Simulation summary

r2SCAN with spin–orbit coupling run on Na2TlInO4 (P2/m) finished: r2SCAN band gap with spin-orbit coupling = 1.54 eV
DFT-r2SCAN run on YMgNi (Pmma) finished: ρλ figure of merit along the worst transport axis = 34.0 ×10⁻¹⁶ Ω m²
DFT-HSE06 run on AgIn2Sb (P4/mmm, tetragonal) finished: calculated band gap E_g = 0.00 eV
r2SCAN+rVV10 run on non-crystalline 82.1SnO2–15.4HfO2–2.6In2O3 (mol%) (remark: a learned potential made the glass; this method failed its lab check; its conductivities tend to be low) finished: AF thermal conductivity at 600 K = 0.953 W/m·K